Simulation summary

According to HSEsol, zinc-blende InP has a net moment of 0.00 μB/formula unit.

At the DFT-HSE06 level, the sodium thallium chromium chloride NaTl2CrCl6 (P-3m1) (remark: other calculations of this phase find no net moment) shows a total spin moment per formula unit of 3.0 μB.

According to DFT-r2SCAN, the Pd-Au-Al compound PdAuAl4 (P4/mmm) has a total magnetic moment per formula unit of 0.00 μB.

According to r2SCAN+rVV10, the potassium bismuth chloride K3Bi2Cl9 (P321) has a magnetic moment of 0.00 μB/formula unit.

According to r2SCAN+rVV10, the strontium thallium bromide Sr7Tl6Br2 (Fm-3m) has a total magnetization per formula unit of 3.65 μB.

At the r2SCAN+rVV10 level, the lithium mercury indium telluride LiHg2InTe4 (I-4) shows a magnetic moment per formula unit of 0.00 μB.

According to r2SCAN+rVV10, the potassium samarium sulfide KSmS2 (R-3m) (remark: 4f moments left out) has a magnetic moment per formula unit of 0.00 μB.

At the r2SCAN+D3(BJ) level, Al3Cl4O4V (Fmm2) (remark: another spin order may be lower) shows a net moment per formula unit of 2.00 μB.

At the DFT-PBEsol level, the Hf-Ag compound Hf2Ag (I4/mmm) shows a total magnetic moment of 0.00 μB per formula unit.

At the r2SCAN+rVV10 level, the scandium beryllium arsenide ScBe3As3 (R-3) shows a magnetic moment of 0.00 μB per formula unit.

According to DFT-r2SCAN, CCs3NO (R3c) has a magnetic moment per formula unit of 0.00 μB.

According to DFT-r2SCAN, the Ba-La compound Ba3La (P-6m2) has a magnetic moment of 0.00 μB/formula unit.

According to DFT-r2SCAN, the lead chloride PbCl2 (Fm-3m) has a total spin moment of 0.00 μB per formula unit.

According to r2SCAN+U, the sodium lithium plutonium oxide Na3LiPu2O6 (C2/m) has a total spin moment per formula unit of 0.00 μB.

According to DFT-PBE, Cs2HfP2 (Ibam) has a total magnetic moment of 0.00 μB/formula unit.

At the DFT-r2SCAN level, NiAs-type BiPt shows a total magnetic moment of 0.00 μB/formula unit.